First-principles data

MACE-MPA-0 (machine-learned potential) predicts that PdCaO3 (space group C2/m, monoclinic) has a formation energy of -1.49 eV per atom.
r2SCAN+rVV10 gives Bi2SbTe5 (space group C2/m, monoclinic) a formation energy of -0.19 eV per atom.
DFT-r2SCAN gives YSrO2 (space group P21/m, monoclinic) a formation energy of -3.11 eV per atom.
DFT-HSE06 gives Rh2Cu2Zn (space group R-3m) a formation energy of -0.01 eV per atom.